Calculated properties

## TlVCl₄ [I4₁/amd]
HSE06 results
max abs(m) in V atomic spheres: 1.66 μB

## K₃AgCd₂F₉ [P3̄m1]
HSE06 results
max abs(m) in Ag atomic spheres: 0.64 μB

## C₉H₁₃ClCuN₂O₃ [P2₁]
HSE06 results
max abs(m) in Cu atomic spheres: 0.70 μB

## C₂₀H₂₈CoNa₂O₂₆ [P1̄]
HSE06 results
max abs(m) in Co atomic spheres: 2.65 μB

## Mg₂FeI₆ [C2/m]
HSE06 results
max abs(m) in Fe atomic spheres: 3.66 μB

## Na₂LiCeI₆ [R3]
HSE06 results
max abs(m) in Ce atomic spheres: 1.01 μB

## CaCrGe₂O₆ [P2₁/c]
HSE06 results
max abs(m) in Cr atomic spheres: 3.08 μB

## K₃UF₇ [I4₁/a]
HSE06 results
max abs(m) in U atomic spheres: 1.65 μB

## BaCu₂Ge₃O₉·H₂O [Cmcm]
HSE06 results
max abs(m) in Cu atomic spheres: 0.75 μB
max abs(m) in O atomic spheres: 0.13 μB

## CaCuMg6O8 [P4/mmm]
HSE06 results
max abs(m) in Cu atomic spheres: 0.77 μB

## Na₂Cd₂F₇ [Cmmm]
HSE06 results
max abs(m) in F atomic spheres: 0.15 μB

## Ag₂PdAuBr₆ [P1]
HSE06 results
max abs(m) in Au atomic spheres: 0.36 μB
max abs(m) in Br atomic spheres: 0.12 μB

## Mg₂VCl₆ [C2/m]
HSE06 results
max abs(m) in V atomic spheres: 2.49 μB

## Cs₂Li₃FeO₄ [Ibam]
HSE06 results
max abs(m) in Fe atomic spheres: 3.74 μB
max abs(m) in O atomic spheres: 0.19 μB

## KCoSbF6 [P3]
HSE06 results
max abs(m) in Co atomic spheres: 2.62 μB

## Na₂CuHgF₆ [P2₁/c]
HSE06 results
max abs(m) in Cu atomic spheres: 0.81 μB

## NiRuSbO6 [P-31c]
HSE06 results
max abs(m) in Ni atomic spheres: 1.74 μB
max abs(m) in Ru atomic spheres: 1.60 μB
max abs(m) in O atomic spheres: 0.11 μB

## CsPdCr2O8 [P-3]
HSE06 results
max abs(m) in Pd atomic spheres: 0.55 μB

## Mg₂MnHfO₆ [R3]
HSE06 results
max abs(m) in Mn atomic spheres: 2.66 μB

## Fr₂SbF₈ [C2/m]
HSE06 results
max abs(m) in F atomic spheres: 0.48 μB

## FeSiO3 [P21/c]
HSE06 results
max abs(m) in Fe atomic spheres: 3.49 μB

## AgPdCrO4 [Imma]
HSE06 results
max abs(m) in Cr atomic spheres: 2.45 μB

## K₆Fe₂O₅ [Cm]
HSE06 results
max abs(m) in Fe atomic spheres: 3.27 μB
max abs(m) in O atomic spheres: 0.15 μB

## FrGdW2O8 [C2/c]
HSE06 results
max abs(m) in Gd atomic spheres: 6.89 μB